Formula  Space group  Functional  Incompressibility [GPa]
tetragonal La$_4$Zn$_2$O  I4/mmm  r2SCAN  58